Task: estimate the DFT-r2SCAN result for MgGeF4 (Amm2).
Answer: E_f -2.76 eV per atom

Task: estimate the DFT-r2SCAN result for YNiGa5 intermetallic (P4/mmm, No. 123).
Answer: yttrium 4d density of states at the Fermi energy per eV per yttrium atom 0.40, nickel 3d density of states at the Fermi energy per eV per nickel atom 0.44, gallium 4s density of states at the Fermi energy per eV per gallium atom 0.085 and gallium 4p density of states at the Fermi energy per eV per gallium atom 0.24

Task: estimate the PBEsol+D3 result for As-site N (N_{As}) (next to 2 B) in GaIn2BAs4 (Pmm2, No. 25) (on 1 of 16 sublattice sites) (remark: doubtful: it includes the strain energy of another functional's geometry).
Answer: energy of substitution -0.20 eV

Task: estimate the DFT-r2SCAN result for SmBS3 (Pna2_1, No. 33).
Answer: index of refraction for a-polarized light 2.431, refractive index for polarisation parallel to the b-axis 2.527 and refractive index for polarisation parallel to the c-axis 2.523